{"formula": "monoclinic La₂LuV₃O₁₂", "sg": "C2/c", "xc": "r2SCAN", "unit cell volume (72 atoms) [Å³]": 915.1}
{"formula": "orthorhombic VCu₂", "sg": "Immm", "xc": "vdW-DF-cx", "volume of the unit cell [Å³]": 71.51, "number of atoms in the cell": 6, "volume per atom [Å³]": 11.92}